At the HSE level, the potassium iridium sulfide KIrS2 (No. 164) shows a unit cell volume of 80.91 Å³ and a number of atoms in the cell of 4.
At the r²SCAN level, USiS (No. 129) (remark: doubtful) shows a unit cell volume (6 atoms) of 121.9 Å³ and a volume per atom of 20.31 Å³.
According to r²SCAN+rVV10, YZn12 (I4/mmm) has a unit cell volume (Z = 2) of 386.6 Å³.
At the SevenNet-l3i5 (machine-learned potential) level, zinc-blende BeSe (F-43m) shows a cell volume V (Z = 4) of 139.2 Å³.
According to r²SCAN+rVV10, Li3P (Fm-3m) has a unit cell volume of 207.4 Å³, a number of formula units Z of 4 and a volume per atom of 12.96 Å³.
According to r²SCAN+rVV10, the thallium gallium telluride Tl3GaTe4 (No. 121) has a unit cell volume of 513.8 Å³, a number of formula units Z of 2 and a volume per atom of 32.11 Å³.
According to GGA-PBEsol, the lanthanum tantalum oxide LaTaO4 (No. 12) has a cell volume of 396.1 Å³, a number of formula units Z of 4 and a volume per atom of 16.50 Å³.
At the PET-OMAD-S+D3(BJ) (machine-learned potential) level, In4S2Se3Te (No. 6) shows a conventional cell volume of 241.1 Å³ and a number of formula units Z of 1.
At the HSE level, BaSn2As2 (P-3m1) shows a unit cell volume of 157.9 Å³ and a number of atoms in the cell of 5.
At the HSE level, LuLi2Ag3 (P-3m1) shows a volume of the conventional unit cell of 113.7 Å³ and a number of atoms in the cell of 6.
At the r²SCAN level, K2AgAlSbAs (C2/m) shows a unit cell volume (24 atoms) of 665.5 Å³.
At the PET-MAD-S 1.6 (machine-learned potential) level, Nb6CuPb intermetallic (No. 200) shows a volume of the conventional unit cell of 144.4 Å³ and a number of formula units Z of 1.
According to r²SCAN, Ti2Mn3Al intermetallic (No. 123) has a unit cell volume (6 atoms) of 87.54 Å³.
According to PET-OMAD-S (machine-learned potential), In4GaBAs6 (Cm) has a cell volume of 588.2 Å³ and a number of atoms in the cell of 24.
According to HSE, CaCdPH (No. 166) has a cell volume (hexagonal axes) of 455.2 Å³ and a number of atoms in the cell of 24.
According to r²SCAN, the lithium palladium silicide Li2PdSi (No. 131) has a unit cell volume of 103.2 Å³ and a number of formula units Z of 2.
At the r²SCAN+rVV10 level, TaMn4Ru (F-43m) shows a cell volume of 289.2 Å³, a number of formula units Z of 4 and a volume per atom of 12.05 Å³.
According to PET-MAD-S 1.6 (machine-learned potential), Y2CN2O2 (P63/mmc) has a volume of the unit cell (14 atoms) of 195.2 Å³.
At the r²SCAN+rVV10 level, NpSe2Br2 (No. 12) shows a unit-cell volume (Z = 4) of 614.6 Å³ and a volume per atom of 30.73 Å³.
According to MACE-MPA-0 (machine-learned potential), Al2InGa3As6 (Cm) has a conventional cell volume of 588.4 Å³ and a number of formula units Z of 2.
At the HSE level, AlSi2S (No. 164) shows a cell volume of 358.4 Å³, a number of atoms in the cell of 16 and a volume per atom of 22.40 Å³.
At the r²SCAN level, the scandium tantalum oxide Sc3TaO6 (No. 206) shows a unit cell volume (80 atoms) of 954.4 Å³.
According to r²SCAN, SrTm2UO7 (Cmcm) has a volume of the unit cell (44 atoms) of 631.0 Å³.
According to GGA-PBE, B2NAs (No. 156) has a volume of the conventional unit cell of 40.06 Å³ and a number of formula units Z of 1.